Simulation summary

crystal; symmetry; functional; field gradient Vzz (Rb) [×10²¹ V/m²]; field gradient's asymmetry (Rb); quadrupole coupling size (Rb) [MHz]; highest NQR line (Rb) [MHz]
RbPuO4; P21/c; r2SCAN+U; -2.80; 0.84; 9.02; 5.02